Calculated properties

formula, symmetry, method, result
bct Si, I4/mmm, CHGNet 0.3.0 (machine-learned potential), conventional cell volume 172.4 Å³; number of atoms in the cell 8; volume per atom 21.54 Å³
CsNaH2I4, I422, LDA, cell volume V 531.0 Å³; number of formula units Z 2
CsRbPd2Te4, R-3m, r²SCAN+rVV10, unit cell volume (hexagonal axes) 754.3 Å³; number of formula units Z 3
Tl3AsS3, R3m, r²SCAN+rVV10, "volume of the conventional unit cell (hexagonal axes, Z = 3) 554.4 Å³; volume per atom 26.40 Å³"
Cu2HfSn, Fm-3m, r2SCAN, unit-cell volume 258.9 Å³; number of formula units Z 4
A15 Ta3Au, -, WC, unit cell volume (8 atoms) 139.2 Å³
GeTeS, P2_1/c, r²SCAN+rVV10, volume of the conventional unit cell 1411 Å³; number of formula units Z 16
KInTe2, I4/mcm, PBEsol+D3(BJ), cell volume V 489.9 Å³; number of formula units Z 4
SiPF7, P2_13, r²SCAN+rVV10, cell volume (Z = 4) 519.8 Å³; volume per atom 14.44 Å³
La2Cr2N3F3, Pmc2_1, r²SCAN+rVV10, cell volume 250.0 Å³; number of atoms in the cell 20
Al3N2P, P3m1, r2SCAN, volume of the unit cell 79.59 Å³; number of formula units Z 1
SrLa2Ga3, P4/mmm, PBEsol, conventional cell volume (6 atoms) 158.5 Å³; volume per atom 26.41 Å³
CdZnSeTe, Cc, HSE06, conventional cell volume 461.0 Å³; number of atoms in the cell 16; volume per atom 28.81 Å³
α-Gd2Mo3O12, -, r2SCAN, unit cell volume (Z = 4) 935.0 Å³
C15 CaAl2, Fd-3m, LAK, conventional cell volume (24 atoms) 505.2 Å³
CaCuAl2, Cmcm, r2SCAN, unit cell volume 307.5 Å³; number of formula units Z 4